hybrid DFT (HSE06) gives Ir2PbO6 [P-31m, No. 162] a theoretical band gap of 0.0 eV.